Computed values

Q: What does at 1064 nm, r²SCAN carried to HSE06's gap by Miller's rule give for K₂SiOTe₂ (space group P2₁) (wavelength: 1064)?
A: The phase-matched effective d at 1064 nm in the best direction is 1.89 pm/V, the phase-matched d²/n³ at 1064 nm is 0.54 pm²/V², the powder's d at 1064 nm is 1.65 pm/V and the largest d for like polarisations at 1064 nm is 2.65 pm/V.

Q: What does at 1064 nm, r²SCAN carried to HSE06's gap by Miller's rule give for GaNHF (space group P3m1) (wavelength: 1064)?
A: The phase-matched effective d at 1064 nm in the best direction is 0.77 pm/V, the phase-matched d²/n³ at 1064 nm is 0.11 pm²/V², the powder's d at 1064 nm is 0.59 pm/V and the largest d for like polarisations at 1064 nm is 0.83 pm/V.